| Compound | Symmetry | System | Method | Result |
|---|---|---|---|---|
| Ta2Se3 | P21/m | +1.5% biaxial strain in the (100) plane | MS-PBEl | density of states within about 0.2 eV of the Fermi level 0.436 states/eV per atom |
| orthorhombic Lu$_{4}$SeS$_{3}$ | Cmmm | same cell size and shape as Sc$_{4}$SeS$_{3}$ | r2SCAN | density of states within about 0.2 eV of the Fermi level 0.311 states/eV per atom |
| tetragonal BaIrZn$_{3}$ | I4mm | - | r²SCAN-L | density of states within about 0.2 eV of the Fermi level 0.470 states/eV per atom |
| (100) tetragonal Mo$_{2}$RuNi surface | I4/mmm | 5.7-Å-thick slab | LDA | density of states within about 0.2 eV of the Fermi level 1.156 states/eV per atom |
| rhombohedral Ge$_{6}$SiC | R3m | ε_[0001] = -1%, uniaxial | r²SCAN+rVV10 | density of states within about 0.2 eV of the Fermi level 0.059 states/eV per atom; energy relative to the unstrained cell 1.179 meV/atom; uniaxial stress, positive in tension -1.950 GPa |
| tetragonal GaP | I4mm | - | SCAN | density of states within about 0.2 eV of the Fermi level 0.351 states/eV per atom; mean Fermi velocity 8.459 10⁵ m/s |
| Hf4Co | Ibam | - | PBEsol | density of states within about 0.2 eV of the Fermi level 1.134 states/eV per atom |
| orthorhombic Ru$_{3}$PtAl$_{4}$ | Pmmm | - | PBEsol | density of states within about 0.2 eV of the Fermi level 0.551 states/eV per atom; shear modulus (Hill average) 114.6 GPa; Young's modulus (Hill average) 292.5 GPa; Poisson's ratio (Hill average) 0.277; longitudinal speed of sound in a polycrystal 6.273 km/s; transverse speed of sound in a polycrystal 3.486 km/s |